First-principles data

At the r2SCAN level, CaCrF$_{4}$ (#140) shows a surface energy weighted by Wulff facet area fractions of 0.65 J m⁻², an area fraction of the dominant facet family in the Wulff shape of 42 %, an equilibrium morphology flatness of 1, an elongation of the Wulff shape of 1.24, a sphericity of the equilibrium crystal shape of 0.92 and an E$_{form}$ (5 nm NP) of -3.431 eV per atom.